Al2O3 (space group R3m) by DFT-LDA => conventional cell volume (hexagonal axes) 132.2 Å³, number of formula units Z 3
Ba$_{4}$GeP (space group #123) by mBEEF => volume of the unit cell 242.6 Å³, number of formula units Z 1
CuTiO$_{2}$ (space group #166) by DFT-LDA => cell volume V (hexagonal axes) 126.9 Å³, number of formula units Z 3
In4AlBi3Sb2 (space group C2, no. 5) by SevenNet-0 (machine-learned potential) => volume of the conventional unit cell (20 atoms) 748.8 Å³
NaLiWCl6 (space group Pmmm) by r²SCAN+rVV10 => unit cell volume 235.3 Å³, number of atoms in the cell 9
LiMoN$_{2}$ (space group #194) by r²SCAN => unit cell volume 76.00 Å³, number of atoms in the cell 8
Sr$_{2}$LaO$_{3}$ (space group #71) by r²SCAN => unit cell volume 204.6 Å³, number of atoms in the cell 12, volume per atom 17.05 Å³
Nb2O5 (space group Pbam) by GGA-PBEsol => cell volume 242.7 Å³, number of atoms in the cell 14, volume per atom 17.33 Å³
CuAl (space group #131) by DFT-LDA => cell volume 101.8 Å³, number of formula units Z 4
Sr$_{3}$Ti$_{2}$Ta$_{2}$O$_{12}$ (space group #155) by r²SCAN => cell volume V (hexagonal axes) 728.5 Å³, number of formula units Z 3
Cu$_{2}$CdSiSe$_{2}$Te$_{2}$ (space group #42) by GGA-PBEsol => unit cell volume 787.3 Å³, number of atoms in the cell 32, volume per atom 24.60 Å³
Li$_{2}$LaSi$_{2}$ (space group #123) by r²SCAN => unit-cell volume (Z = 1) 103.5 Å³, volume per atom 20.70 Å³